{"formula": "C9H3BCl4F2N2", "sg": "P-1", "xc": "r2SCAN+rVV10 shifted to the HSE06 gap", "refractive index extrapolated to infinite wavelength": 2.04, "optical permittivity ε_opt": 4.14, "static electronic birefringence": 0.969, "double refraction for 589 nm light": 3.001, "photon energy at which the direct absorption coefficient reaches 1 μm⁻¹ [eV]": 2.07}
{"formula": "RuCoBO₅", "sg": "P4/nmm", "xc": "r2SCAN+U", "maximum on-site magnetic moment [μB]": 2.49, "saturation magnetisation μ_0M_s [T]": 0.00, "min(E_non-FM) − E_FM [meV per magnetic atom]": -38}
{"formula": "intermetallic Ru₂CrGa", "sg": "Fm3̄m", "xc": "DFT-r2SCAN", "ΔH_f [eV/atom]": -0.21}
{"formula": "zincblende MgSe", "xc": "r2SCAN+rVV10", "κ_L along a at room temperature (BTE, r2SCAN) [W m-1 K-1]": 25.40, "b-axis lattice thermal conductivity at room temperature from the Boltzmann transport equation with r2SCAN [W m-1 K-1]": 25.40, "κ_L,c(300 K) from DFT (r2SCAN) + phonon BTE [W m-1 K-1]": 25.40, "MFP below which phonons contribute 50% of κ_lat at room temperature (r²SCAN, BTE) [nm]": 84.0, "mean κ_lat at room temperature with no phonon–isotope scattering (r2SCAN phonon BTE) [W m-1 K-1]": 27.94, "four-phonon contribution to the total scattering rate of heat-carrying phonons at room temperature (BTE, r2SCAN) [%]": 16.3}